At the DFT (r2SCAN) level, WV14Hf (Cmmm) shows a distance between nearest vanadium atoms of 2.52 angstrom, a Hf–V nearest-neighbor distance of 2.65 angstrom and a V–W nearest-neighbor distance of 2.65 angstrom. According to PBE0, N on O's site next to N on O's site in monoclinic ZrO2 (P21/c) has a trap level Et − Ev (+4/+3) of 1.94 eV, a trap level Et − Ev (+3/+2) of 2.66 eV, a trap level Et − Ev (+2/+1) of 2.97 eV and a trap level Et − Ev (+1/−2) of 3.05 eV. At the r2SCAN + SOC level, ZnFe2Sc6 (Immm) shows a spin magnetization of 0.12 T. At the DFT (r2SCAN) level, the (01-1) surface of W2CuTbO8 (P-1) shows a specific surface energy of 0.63 J/m².